AgCrUS4 [Imma] / DFT (r2SCAN) / zz component of the Ag electric-field-gradient tensor in its principal axis system: -5.19 ×10²¹ V/m² / Ag quadrupolar asymmetry parameter ηQ: 0.42 / zz component of the Cr electric-field-gradient tensor in its principal axis system: -1.84 ×10²¹ V/m² / Cr quadrupolar asymmetry parameter ηQ: 0.13 / Cr quadrupolar coupling constant CQ (absolute value): 6.67 MHz / Cr NQR frequency ν_NQR (highest line): 3.34 MHz